{"compound": "LiCaCd2F8", "space_group": "Pmmm", "method": "r²SCAN", "local magnetic moment on Cd [μB]": 0.04}
{"compound": "C14H18Ag2I4N2", "space_group": "P-1", "method": "r2SCAN+rVV10", "hole effective mass at 8° from the normal to the ac plane [m0]": 1.2, "hole effective mass at 8° from the a axis [m0]": 3.3}
{"compound": "platinum disulfide (0001) grown on calcium sulfate (100)", "method": "r2SCAN+rVV10 with HSE06 band edges", "valence band offset of PtS2 with respect to CaSO4 [eV]": 2.92, "conduction band offset of PtS2 with respect to CaSO4 [eV]": -4.10}
{"compound": "InZr/alumina interface", "method": "r2SCAN with HSE06 band edges", "remark": "a learned potential made the glass; doubtful", "p-SBH [eV]": 4.64}
{"compound": "NaS4Ti", "space_group": "P21/c", "method": "DD-RSH-CAM", "calculated band gap Eg [eV]": 2.51}
{"compound": "InS4Y8", "space_group": "I4/m", "method": "r2SCAN+rVV10", "resistivity–mean free path product along the worst axis [×10⁻¹⁶ Ω m²]": 50.2}
{"compound": "CmPt2", "space_group": "Fd-3m", "method": "r²SCAN", "Fermi-level density of states [per eV per atom]": 0.37}
{"compound": "Al12Co4Y3", "space_group": "P63/mmc", "method": "r²SCAN", "K0 [GPa]": 121}
{"compound": "Au3TaZn2", "space_group": "P4/mmm", "method": "MACE-MPA-0 (machine-learned potential)", "elastic stiffness constant C44 [GPa]": 57.33, "highest Gamma-point phonon wavenumber of the calculated cell [1/cm]": 155.8, "Voigt-Reuss-Hill Poisson ratio ν_VRH": 0.382, "aggregate compressional wave velocity VP [km s⁻¹]": 3.461, "isotropic aggregate VS [km s⁻¹]": 1.514, "θD from elastic constants [K]": 199.9}
{"compound": "Cu3EuMn4O12", "space_group": "Im-3", "method": "r2SCAN+U", "formation energy per atom [eV per atom]": -1.78}
{"compound": "ZrVNi2Ge4", "space_group": "P4mm", "method": "r2SCAN+rVV10", "D(E) averaged from about 0.2 eV below to about 0.2 eV above EF [states/eV per atom]": 0.437, "spin polarisation in the vicinity of the Fermi level [%]": -30.30, "max. atomic spin moment ms [μB]": 0.916}
{"compound": "PuSbTe", "space_group": "P4/nmm", "method": "r2SCAN+rVV10", "Fermi-level density of states [per eV per atom]": 0.17}
{"compound": "InGa4Al", "space_group": "C2/m", "method": "r²SCAN", "In 5s partial density of states at the Fermi level per eV per In atom": 0.12, "In 5p partial density of states at the Fermi level per eV per In atom": 0.23, "Ga 4s partial density of states at the Fermi level per eV per Ga atom": 0.077, "Ga 4p partial density of states at the Fermi level per eV per Ga atom": 0.30, "Al 3p partial density of states at the Fermi level per eV per Al atom": 0.22}
{"compound": "Ge2MgSr3", "space_group": "Ibam", "method": "r²SCAN", "square root of the per-axis mean-square displacement (MSD) of Sr at 298 K [angstrom]": 0.127, "square root of the per-axis mean-square displacement (MSD) of Mg at 298 K [angstrom]": 0.117, "square root of the per-axis mean-square displacement (MSD) of Ge at 298 K [angstrom]": 0.113}
{"compound": "Cs3CeF6", "space_group": "Fm-3m", "method": "r2SCAN+U", "principal component of the electric field gradient at the cerium site [×10²¹ V/m²]": 0.00, "principal component of the electric field gradient at the fluorine site [×10²¹ V/m²]": -1.45, "(Vxx − Vyy)/Vzz at the F site": 0.00}
{"compound": "pyr-F3Fe", "method": "r2SCAN+U", "average spin moment per Fe atom including induced moments [μB]": 5}
{"compound": "S11Ta2Tl4", "space_group": "P-1", "method": "r2SCAN+rVV10 shifted to the HSE06 gap", "refractive index in the long-wavelength limit": 2.69, "high-frequency dielectric constant": 7.24, "RI at 589 nm": 3.06, "Δn (long-wavelength limit)": 0.044, "birefringence Δn at 589 nm": 0.093, "absorption threshold for vertical transitions at α = 1 μm⁻¹ [eV]": 2.21}
{"compound": "C3Zr4", "space_group": "I4132", "method": "r²SCAN", "calculated band gap Eg [eV]": 0.00}
{"compound": "Al3InN4O4Zn4", "space_group": "P1", "method": "N12-SX", "absorption edge at α = 10 μm⁻¹ [eV]": 4.239, "reflectivity at 589 nm [%]": 11.60, "RI at 589 nm": 2.033, "Im(ñ) at 589 nm": 0.000, "RI at 193 nm": 2.306, "Im(ñ) at 193 nm": 0.417}
{"compound": "Ca2Ga3Ni", "space_group": "P63/mmc", "method": "r²SCAN", "Ni 3d electron count per atom (filled states)": 8.9, "centroid of the occupied Ni 3d PDOS (EF = 0) [eV]": -1.85, "Ga 4s electron count per atom (filled states)": 1.3, "centroid of the occupied Ga 4s PDOS (EF = 0) [eV]": -6.34, "Ga 4p electron count per atom (filled states)": 2.7, "centroid of the occupied Ga 4p PDOS (EF = 0) [eV]": -2.76}
{"compound": "ZnCr2O7", "space_group": "P21", "method": "r²SCAN", "stiffness matrix element C46 [GPa]": -1.2}
{"compound": "Br8K3Tl3V", "space_group": "R-3m", "method": "r2SCAN+U+rVV10", "magnitude of ms(V) with SOC [μB]": 2.63, "total ms (with SOC) [μB per formula unit]": 3.00}
{"compound": "FGa2La6N", "space_group": "Fm-3m", "method": "r2SCAN+rVV10", "formation energy per atom [eV per atom]": -1.20}
{"compound": "Au2La6NP", "space_group": "P21/c", "method": "r2SCAN+rVV10", "Fermi-level density of states [per eV per atom]": 0.69}